First-principles data

Hg1 S1 in P42/mnm by sX-LDA (remark: doubtful: it includes the strain energy of another functional's geometry) → energy relative to the R3m structure 35.88 meV/atom